Computed values

| crystal | space group | case | functional | remark | formation energy [eV] |
|---|---|---|---|---|---|
| In7P3As4 | Imm2, no. 44 | neutral missing indium atom (site 4 of 4), 28 atoms per supercell, pure elements as reference | DFT-PBEsol | - | 3.6 |
| SrIr2B2 | Fddd, no. 70 | neutral missing strontium atom, 30 atoms per supercell, pure elements as reference | DFT-HSE06 | doubtful: it includes the strain energy of another functional's geometry | 3.6 |
| CaZn4Al2 | I4/mmm | neutral Zn vacancy, 28-atom cell, from the pure elements | vdW-DF-cx | - | 0.4 |
| Ti8Sn | I4/mmm, no. 139 | neutral tin on the titanium site (next to 1 Sn and 11 Ti), 27-atom cell, Ti-rich growth conditions | AM05 | doubtful: it includes the strain energy of another functional's geometry | 0.1 |
| Ga4AlN2As3 | R3m, no. 160 | neutral missing arsenic atom (site 2 of 3), 30 atoms per supercell, pure elements as reference | DFT-r2SCAN | - | 2.1 |
| LaNiSi2 | Cmcm, no. 63 | neutral missing silicon atom, 4c site (0, 0.46, 0.25), under Si-rich conditions | DFT-r2SCAN | - | 1.7 |
| ordered Ta0.75Nb0.25W | Pmmm, no. 47 | neutral missing tantalum atom (site 2 of 2), 32 atoms per supercell, pure elements as reference | PET-OMAD-S (machine-learned potential) | - | 4.8 |
| Hf4S3Se4Te | Pm, no. 6 | neutral lithium interstitial, 24 atoms per supercell, pure elements as reference | HSE06+D3(BJ) | doubtful: it includes the strain energy of another functional's geometry | -1.7 |
| Cu5Ag2 | C2/m, no. 12 | neutral missing copper atom, Wyckoff position 4i (0.46, 0, 0.28), Cu-rich limit | DFT-r2SCAN | - | 0.8 |
| Mg2Au4AgZn | P4/mmm, no. 123 | neutral nitrogen interstitial, 32 atoms per supercell, pure elements as reference | DFT-PBEsol | doubtful | 2.1 |
| CaYPd4Ga2 | P-6m2, no. 187 | neutral missing calcium atom, 32 atoms per supercell, pure elements as reference | DFT-r2SCAN | - | 3.3 |
| Ba2CuO3 | Immm, no. 71 | neutral missing oxygen atom, 2d position, fractional coordinates 0.5, 0, 0.5, O-rich chemical potential | DFT-r2SCAN | - | 2.2 |
| corundum-type Ga2O3 | - | neutral missing oxygen atom, O-rich chemical potentials | DFT-r2SCAN | - | 5.2 |
| Co21Sn2B6 | Fm-3m | neutral B vacancy, B-rich | DFT-r2SCAN | - | 1.7 |
| Ag2CuAsO4 | P1, no. 1 | neutral missing oxygen atom, O-rich chemical potentials | DFT-r2SCAN | - | 1.7 |
| YPd5Ga | P4/mmm, no. 123 | neutral gallium self-interstitial, 28 atoms per supercell, pure elements as reference | optPBE-vdW | - | -1.7 |